At the DFT-r2SCAN level, rhombohedral AuPdS2 (R-3m) shows a magnitude of ms(Pd) with SOC of 0.24 μ_B.